Simulation summary

According to r2SCAN+U, manganese(II) metaphosphate (C2/c, monoclinic) (T/K = 300) has a cubic-to-harmonic force ratio in percent at classical thermal displacements of 13. According to r²SCAN, β1-trinickel silicide (T/K = 600) has a cubic-to-harmonic force ratio in percent at classical thermal displacements of 21, a percent 4-phonon contribution to τ⁻¹ of heat-carrying phonons of 12 and a coherences' conductivity κ_C as a percentage of total lattice thermal conductivity of 7. According to r²SCAN, barium uranate (Pbcm, orthorhombic) (T/K = 600) has a cubic-to-harmonic force ratio in percent at classical thermal displacements of 22, a percent 4-phonon contribution to τ⁻¹ of heat-carrying phonons of 19 and a coherences' conductivity κ_C as a percentage of total lattice thermal conductivity of 29. At the r2SCAN+U level, CrMoO₆Sn (P4₂nm, tetragonal) (T/K = 300) shows a cubic-to-harmonic force ratio in percent at classical thermal displacements of 14, a percent 4-phonon contribution to τ⁻¹ of heat-carrying phonons of 3 and a coherences' conductivity κ_C as a percentage of total lattice thermal conductivity of 1. According to r²SCAN, Ba₃Cl₃F₆In (P6₃/m, hexagonal) (T/K = 300) has a cubic-to-harmonic force ratio in percent at classical thermal displacements of 22, a percent 4-phonon contribution to τ⁻¹ of heat-carrying phonons of 9 and a coherences' conductivity κ_C as a percentage of total lattice thermal conductivity of 19. At the r²SCAN level, nickel gallium sulfide (C2, monoclinic) (T/K = 300) shows a cubic-to-harmonic force ratio in percent at classical thermal displacements of 19, a percent 4-phonon contribution to τ⁻¹ of heat-carrying phonons of 8 and a coherences' conductivity κ_C as a percentage of total lattice thermal conductivity of 3. According to r2SCAN+rVV10, Al₂SiTe (I4̄2d, tetragonal) (T/K = 300) has a cubic-to-harmonic force ratio in percent at classical thermal displacements of 17, a percent 4-phonon contribution to τ⁻¹ of heat-carrying phonons of 8 and a coherences' conductivity κ_C as a percentage of total lattice thermal conductivity of 1. According to r²SCAN, orthorhombic lithium copper vanadate (T/K = 300) has a cubic-to-harmonic force ratio in percent at classical thermal displacements of 17 and a coherences' conductivity κ_C as a percentage of total lattice thermal conductivity of 11. At the r²SCAN level, MnO₈Pd₃ (R3̄m, rhombohedral) (T/K = 300) shows a cubic-to-harmonic force ratio in percent at classical thermal displacements of 13, a percent 4-phonon contribution to τ⁻¹ of heat-carrying phonons of 3 and a coherences' conductivity κ_C as a percentage of total lattice thermal conductivity of 0.00. According to r²SCAN, half-Heusler CoHfSb (T/K = 300) has a cubic-to-harmonic force ratio in percent at classical thermal displacements of 11, a percent 4-phonon contribution to τ⁻¹ of heat-carrying phonons of 3 and a coherences' conductivity κ_C as a percentage of total lattice thermal conductivity of 0.00. According to r²SCAN, C₄MgO₁₂Zn₃ (R3̄, rhombohedral) (T/K = 300) has a cubic-to-harmonic force ratio in percent at classical thermal displacements of 12, a percent 4-phonon contribution to τ⁻¹ of heat-carrying phonons of 7 and a coherences' conductivity κ_C as a percentage of total lattice thermal conductivity of 11. According to r²SCAN, InSbS4 (Imma) (at 600 K) has a cubic-to-harmonic force ratio in percent at classical thermal displacements of 24, a percent 4-phonon contribution to τ⁻¹ of heat-carrying phonons of 8 and a coherences' conductivity κ_C as a percentage of total lattice thermal conductivity of 11. According to r²SCAN, AgS₇SiY₃ (P6₃, hexagonal) (T/K = 300) has a cubic-to-harmonic force ratio in percent at classical thermal displacements of 17, a percent 4-phonon contribution to τ⁻¹ of heat-carrying phonons of 7 and a coherences' conductivity κ_C as a percentage of total lattice thermal conductivity of 16. According to r²SCAN, Al₅P₃Se₃ (Pmm2, orthorhombic) (T/K = 300) has a cubic-to-harmonic force ratio in percent at classical thermal displacements of 16, a percent 4-phonon contribution to τ⁻¹ of heat-carrying phonons of 11 and a coherences' conductivity κ_C as a percentage of total lattice thermal conductivity of 1. At the r²SCAN level, KNaS (Pnma) (at 300 K) shows a cubic-to-harmonic force ratio in percent at classical thermal displacements of 24, a percent 4-phonon contribution to τ⁻¹ of heat-carrying phonons of 11 and a coherences' conductivity κ_C as a percentage of total lattice thermal conductivity of 12. At the r²SCAN level, LiO₆OsSr₃ (R3̄c, rhombohedral) (T/K = 300) shows a cubic-to-harmonic force ratio in percent at classical thermal displacements of 17, a percent 4-phonon contribution to τ⁻¹ of heat-carrying phonons of 12 and a coherences' conductivity κ_C as a percentage of total lattice thermal conductivity of 14. At the r²SCAN level, N₃SrW (C2/m, monoclinic) (T/K = 600) shows a cubic-to-harmonic force ratio in percent at classical thermal displacements of 20, a percent 4-phonon contribution to τ⁻¹ of heat-carrying phonons of 9 and a coherences' conductivity κ_C as a percentage of total lattice thermal conductivity of 8. According to r2SCAN+rVV10, γ-GaSe (R3m) (at 600 K) has a cubic-to-harmonic force ratio in percent at classical thermal displacements of 24, a percent 4-phonon contribution to τ⁻¹ of heat-carrying phonons of 18 and a coherences' conductivity κ_C as a percentage of total lattice thermal conductivity of 1. According to r²SCAN, Y2O2(CN2) (P-3m1) (at 300 K) has a cubic-to-harmonic force ratio in percent at classical thermal displacements of 16, a percent 4-phonon contribution to τ⁻¹ of heat-carrying phonons of 17 and a coherences' conductivity κ_C as a percentage of total lattice thermal conductivity of 3. According to r²SCAN, HfO₄Sn (Cmmm, orthorhombic) (T/K = 300) has a cubic-to-harmonic force ratio in percent at classical thermal displacements of 13, a percent 4-phonon contribution to τ⁻¹ of heat-carrying phonons of 4 and a coherences' conductivity κ_C as a percentage of total lattice thermal conductivity of 1. At the r2SCAN+U level, Ga₂O₇V₂ (C2/c, monoclinic) (T/K = 300) shows a cubic-to-harmonic force ratio in percent at classical thermal displacements of 16, a percent 4-phonon contribution to τ⁻¹ of heat-carrying phonons of 9 and a coherences' conductivity κ_C as a percentage of total lattice thermal conductivity of 23. According to r²SCAN, cadmium oxide (I4/mcm, tetragonal) (T/K = 300) has a cubic-to-harmonic force ratio in percent at classical thermal displacements of 22, a percent 4-phonon contribution to τ⁻¹ of heat-carrying phonons of 14 and a coherences' conductivity κ_C as a percentage of total lattice thermal conductivity of 3. According to r2SCAN+U, nickel niobate (P321, trigonal) (T/K = 300) has a cubic-to-harmonic force ratio in percent at classical thermal displacements of 15, a percent 4-phonon contribution to τ⁻¹ of heat-carrying phonons of 8 and a coherences' conductivity κ_C as a percentage of total lattice thermal conductivity of 20. According to r2SCAN+rVV10, GeSn₃Te₄ (R3m, rhombohedral) (T/K = 300) has a cubic-to-harmonic force ratio in percent at classical thermal displacements of 27, a percent 4-phonon contribution to τ⁻¹ of heat-carrying phonons of 18 and a coherences' conductivity κ_C as a percentage of total lattice thermal conductivity of 7.